Formula; Symmetry; Functional; Energy above the convex hull [meV atom⁻¹]; E_coh [eV/atom]; Density of states at the Fermi energy [per eV per atom]; Band-structure Sommerfeld coefficient γ_band [mJ/(mol K²)]; D_calc [g/cc]
Zr2Zn2Ga; C2/m; DFT-r2SCAN; 77; 3.87; 0.42; 4.90; 7.11